First-principles data

Crystal; Symmetry; Theory; CIELAB lightness L*; Redness (a*); Yellowness (b*); CIE 1976 a,b chroma
Tl3Pr; Pm-3m; DFT-r2SCAN; 87; -3; 8; 8
RuMn3; Cmcm; DFT-r2SCAN; 79; 1; 0.00; 1